When tetragonal Ca6 K2 La3 Sr1 (space group I4mm) is calculated with r2SCAN, the unit cell volume is 1138 Å³, the number of formula units Z is 2 and the volume per atom is 47.42 Å³.
We ran PBEsol on Nb2Mn (space group I4/mmm) and found that its volume of the conventional unit cell is 91.12 Å³ and its number of formula units Z is 2.
We ran r2SCAN on monoclinic Ba1 Cs2 Ga4 O32 Sb8 Zn4 (space group P2) and found that its unit cell volume (51 atoms) is 652.8 Å³ and its volume per atom is 12.80 Å³.
When orthorhombic Lu1 Ni1 (space group Pnma) is calculated with r²SCAN+rVV10, the unit cell volume (8 atoms) is 145.2 Å³.